Task: estimate the r2SCAN result for NbPtZn in No. 194 (remark: metallic, and in good metals electrons carry most of the heat).
Answer: bulk modulus divided by modulus of rigidity 2.57, longitudinal wave speed c$_{L}$ 4.92 km s⁻¹, S-wave velocity V$_{S}$ 2.49 km s⁻¹, mean sound speed 2.79 km s⁻¹, Debye temperature (Θ$_{D}$) 335 K and κ$_{L}$,min 0.89 W/mK

Task: estimate the MACE-MPA-0 (machine-learned potential) result for Ti$_{2}$ZnGa$_{3}$ in No. 65.
Answer: heat of formation -0.42 eV atom⁻¹

Task: estimate the r²SCAN+rVV10 result for LiVIr$_{2}$ (110) in No. 225.
Answer: surface energy γ 3.07 J m⁻²

Task: estimate the r²SCAN+rVV10 result for La$_{5}$CoBi$_{2}$ in No. 55.
Answer: heat of formation -0.72 eV atom⁻¹

Task: estimate the r²SCAN+U result for SrAg$_{2}$MnV$_{2}$O$_{8}$ in No. 15.
Answer: magnetization M 0.36 μ_B/atom

Task: estimate the r2SCAN result for BaZnP2O7 in P-1 (remark: of the electrons alone, at long wavelengths).
Answer: refractive index 1.69 and Δn 0.0469

Task: estimate the r2SCAN result for Sr$_{3}$(AsO$_{4}$)$_{2}$ (0001) in No. 166 (terminated by Sr over 3 O, from the bulk band edges).
Answer: E$_{vac}$ − E$_{CBM}$ -0.11 eV

Task: estimate the r²SCAN+rVV10 result for AgTa$_{2}$F$_{12}$ in No. 2.
Answer: mean Bader atomic volume of silver 14.9 Å3, mean Bader atomic volume of tantalum 8.8 Å3 and mean Bader atomic volume of fluorine 14.7 Å3

Q: What does r²SCAN+rVV10 shifted to the HSE06 gap give for Li$_{2}$HfI$_{6}$ in No. 148?
A: The n(0) is 2.21, the high-frequency dielectric constant ε$_{∞}$ is 4.86, the refractive index n (λ = 589 nm) is 2.35, the birefringence Δn at long wavelengths is 0.012, the double refraction for 589 nm light is 0.009 and the V$_{d}$ is 9.5.

Task: estimate the HSE03 result for Hf$_{6}$CuZn$_{5}$ (001) in No. 71 (13.8 Å thin film).
Answer: calculated band-gap energy 0.00 eV

Task: estimate the r2SCAN result for Na$_{5}$MnS$_{4}$ in No. 59.
Answer: elastic stiffness constant C$_{44}$ 15.2 GPa, elastic stiffness constant C$_{55}$ 3.0 GPa and elastic stiffness constant C$_{66}$ 10.4 GPa

Task: estimate the r2SCAN result for PdCuAu in No. 107.
Answer: elastic stiffness constant C$_{11}$ 198 GPa, elastic stiffness constant C$_{12}$ 142 GPa, elastic stiffness constant C$_{13}$ 162 GPa, elastic stiffness constant C$_{33}$ 181 GPa, elastic stiffness constant C$_{44}$ 86.0 GPa and elastic stiffness constant C$_{66}$ 63.0 GPa